Computed values

With r²SCAN0, we obtain for CsCl-type HfRh a TD of 314 K. Experiment gives HfRh (phase not stated) a Debye temperature of 270 K (calorimetric, annealed 3 h at 1600 °C, low-temperature specific heat).